Calculated properties

When bismuth trisulfide (Bi2S3) (P21/m) (constrained to the Bi2Se3 lattice) is calculated with DFT-HSE06, the threshold energy for strong absorption (10 per micrometer) is 2.470 eV, the optical reflectivity at a wavelength of 589 nm is 33.97 %, the index of refraction at 589 nm is 3.790, the imaginary refractive index (589 nm) is 0.131, the index of refraction at 193 nm is 0.983 and the imaginary refractive index (193 nm) is 1.591.

We ran DFT-HSE06 on BaTeF6 (C2) and found that its threshold energy for strong absorption (10 per micrometer) is 6.020 eV, its optical reflectivity at a wavelength of 589 nm is 5.824 %, its index of refraction at 589 nm is 1.636, its imaginary refractive index (589 nm) is 0.000, its index of refraction at 193 nm is 1.901 and its imaginary refractive index (193 nm) is 0.566.

We ran DFT-HSE06 on BaGeAs2O8 (C2/m) (-0.8% (001) biaxial strain) and found that its threshold energy for strong absorption (10 per micrometer) is 6.438 eV, its optical reflectivity at a wavelength of 589 nm is 7.488 %, its index of refraction at 589 nm is 1.754, its imaginary refractive index (589 nm) is 0.000, its index of refraction at 193 nm is 2.105 and its imaginary refractive index (193 nm) is 0.149.

We ran DFT-HSE06 on Cd2MgSSe2 (P-3m1) and found that its threshold energy for strong absorption (10 per micrometer) is 3.417 eV, its optical reflectivity at a wavelength of 589 nm is 23.49 %, its index of refraction at 589 nm is 2.881, its imaginary refractive index (589 nm) is 0.004, its index of refraction at 193 nm is 1.913 and its imaginary refractive index (193 nm) is 2.078.

We ran DFT-PBEsol on CuHg2AlTe4 (Pmn21) and found that its threshold energy for strong absorption (10 per micrometer) is 1.704 eV, its optical reflectivity at a wavelength of 589 nm is 41.43 %, its index of refraction at 589 nm is 4.091, its index of refraction at 193 nm is 1.357 and its imaginary refractive index (193 nm) is 2.094.

We ran HSE12 on TeS2 (P41212) and found that its threshold energy for strong absorption (10 per micrometer) is 2.249 eV, its optical reflectivity at a wavelength of 589 nm is 37.57 %, its index of refraction at 589 nm is 4.165, its imaginary refractive index (589 nm) is 0.095, its index of refraction at 193 nm is 1.462 and its imaginary refractive index (193 nm) is 1.884.

We ran revM06 on tetragonal perovskite strontium tin oxide (-3.6% [110] uniaxial strain) and found that its threshold energy for strong absorption (10 per micrometer) is 6.826 eV, its optical reflectivity at a wavelength of 589 nm is 7.799 %, its index of refraction at 589 nm is 1.775, its imaginary refractive index (589 nm) is 0.000, its index of refraction at 193 nm is 2.063 and its imaginary refractive index (193 nm) is 0.030.

When YScIn2N4 (I-4m2) (constrained to the YScGa2N4 lattice) is calculated with DFT-r2SCAN, the threshold energy for strong absorption (10 per micrometer) is 3.412 eV, the optical reflectivity at a wavelength of 589 nm is 23.77 %, the index of refraction at 589 nm is 2.903, the imaginary refractive index (589 nm) is 0.000, the index of refraction at 193 nm is 2.466 and the imaginary refractive index (193 nm) is 1.929.

When LaYbH2O4 (Pm) (-0.8% (100) biaxial strain) is calculated with RS-DDH, the threshold energy for strong absorption (10 per micrometer) is 7.178 eV, the optical reflectivity at a wavelength of 589 nm is 8.408 %, the index of refraction at 589 nm is 1.817, the imaginary refractive index (589 nm) is 0.000, the index of refraction at 193 nm is 2.121 and the imaginary refractive index (193 nm) is 0.006.